Simulation summary

compound & space group & system & method & enthalpy of formation [eV atom⁻¹] \\
\hline
Th2SnPbS6 & P-1 & 2 + 2 superlattice & HSE06 & -1.48 \\
SnBaLi$_{2}$S$_{4}$ & I-42m, No. 121 & - & r2SCAN & -1.46 \\